InAs1−xPx (x = 0.75)/In0.5Al0.5As0.75P0.25 interface on a (001) InP substrate / HSE06 + spin-orbit coupling / conduction-band offset (In0.5Al0.5As0.75P0.25 minus InAs0.25P0.75) 0.446 eV / valence-band offset (InAs0.25P0.75 minus In0.5Al0.5As0.75P0.25) 0.049 eV / calculated band gap of InAs0.25P0.75 1.094 eV / calculated band gap of In0.5Al0.5As0.75P0.25 1.588 eV